DFT-PBE run on ScInGaN3 (P3m1) finished: hole mass (harmonic mean over directions) = 0.680 m_e